Simulation summary

Task: estimate the DFT (r2SCAN) result for ullmannite-type PdSbS.
Answer: volume of the unit cell (12 atoms) 243.5 Å³

Q: What does DFT (LDA) give for tetragonal Al₂CoNi (space group P4/mmm)?
A: The cell volume V is 44.80 Å³ and the number of formula units Z is 1.

Q: What does DFT (r2SCAN) give for tetragonal TiFeCo₄Ge₂ (space group P4/mmm)?
A: The unit cell volume is 95.28 Å³ and the number of formula units Z is 1.

Task: estimate the DFT (PBE) result for hexagonal NaLiO (space group P6₃/mmc).
Answer: cell volume 65.34 Å³ and number of atoms in the cell 6

Task: estimate the HSE06+D3 result for monoclinic C₆H₁₁Cl₃O₂ (space group P2₁/c).
Answer: volume of the unit cell (Z = 4) 903.6 Å³

Task: estimate the DFT (r2SCAN) result for tetragonal La₂Pt₃InGa₄ (space group P4̄m2).
Answer: volume of the conventional unit cell 203.2 Å³, number of atoms in the cell 10 and volume per atom 20.32 Å³

Q: What does SevenNet-0 (machine-learned potential) give for rhombohedral LiNdSe₂ (space group R3̄m)?
A: The unit-cell volume (hexagonal axes, Z = 3) is 300.9 Å³.

Task: estimate the r2SCAN+rVV10 result for GeTe (space group Pmn21).
Answer: volume of the conventional unit cell (4 atoms) 108.3 Å³ and volume per atom 27.07 Å³

Q: What does DFT (LDA) give for cubic Hg₄TeO₇ (space group F4̄3m)?
A: The unit-cell volume (Z = 4) is 796.0 Å³ and the volume per atom is 16.58 Å³.

Q: What does DFT (r2SCAN) give for scheelite-type RbRuO₄?
A: The unit-cell volume is 448.6 Å³ and the number of formula units Z is 4.

Task: estimate the PET-OMat-S (machine-learned potential) result for tetragonal ZnIn₂S₄ (space group P4̄2m).
Answer: cell volume (Z = 1) 173.2 Å³

Q: What does DFT (PBEsol) give for V3CoN2 (space group P63/mmc)?
A: The unit cell volume (Z = 2) is 116.6 Å³.

Task: estimate the DFT (PBEsol) result for orthorhombic NiSiGe (space group Pmn2₁).
Answer: unit cell volume 85.07 Å³ and number of atoms in the cell 6

Task: estimate the r2SCAN+rVV10 result for trigonal CsCuMgTe₂ (space group P3m1).
Answer: volume of the conventional unit cell (Z = 1) 162.0 Å³

Task: estimate the DFT (r2SCAN) result for tetragonal MgSc₂Zr (space group P4mm).
Answer: unit cell volume (4 atoms) 94.92 Å³

Q: What does DFT (r2SCAN) give for tetragonal ZrTi₄Co (space group P4/mmm)?
A: The cell volume is 101.1 Å³, the number of atoms in the cell is 6 and the volume per atom is 16.85 Å³.